Simulation summary

According to r2SCAN+rVV10, amorphous Hf0.6Al0.4OxNy (N/(N+O) = 0.5) (remark: a learned potential made the glass) has a mean Born charge (Al) of 2.94 e, a mean Born charge (Hf) of 4.62 e, a mean Born charge (N) of -3.00 e and a mean Born charge (O) of -2.48 e.
At the r2SCAN+rVV10 level, amorphous Si0.56Al0.3P0.14O1.92 (remark: a learned potential made the glass) shows a mean Born charge (Al) of 2.72 e, a mean Born charge (O) of -1.61 e, a mean Born charge (P) of 3.49 e and a mean Born charge (Si) of 3.20 e.
According to r2SCAN+rVV10, amorphous Al0.44Nb0.29Hf0.27O1.925 (remark: a learned potential made the glass) has a mean Born charge (Al) of 3.07 e, a mean Born charge (Hf) of 4.93 e, a mean Born charge (Nb) of 5.53 e and a mean Born charge (O) of -2.22 e.
At the r2SCAN+rVV10 level, amorphous Al0.43Na0.29Si0.28O1.35 (remark: a learned potential made the glass) shows a mean Born charge (Al) of 2.55 e, a mean Born charge (Na) of 1.09 e, a mean Born charge (O) of -1.66 e and a mean Born charge (Si) of 2.98 e.
According to r2SCAN+rVV10, amorphous Ta0.64Si0.3Te0.06O2.32 (remark: a learned potential made the glass) has a mean Born charge (O) of -2.22 e, a mean Born charge (Si) of 3.94 e, a mean Born charge (Ta) of 5.82 e and a mean Born charge (Te) of 4.36 e.
According to r2SCAN+rVV10, amorphous Zn0.53Sn0.38Ga0.09O1.425 (remark: a learned potential made the glass) has a mean Born charge (Ga) of 2.99 e, a mean Born charge (O) of -2.06 e, a mean Born charge (Sn) of 3.95 e and a mean Born charge (Zn) of 2.19 e.
According to r2SCAN+rVV10, amorphous Al60La33Mg7 oxynitride with 21% N (remark: a learned potential made the glass) has a mean Born charge (Al) of 2.58 e, a mean Born charge (La) of 3.97 e, a mean Born charge (Mg) of 2.02 e, a mean Born charge (N) of -2.51 e and a mean Born charge (O) of -2.20 e.
At the r2SCAN+rVV10 level, amorphous Ge31Se17Si22Te30 (remark: a learned potential made the glass) shows a mean Born charge (Ge) of 1.26 e, a mean Born charge (Se) of -1.77 e, a mean Born charge (Si) of 1.45 e and a mean Born charge (Te) of -1.37 e.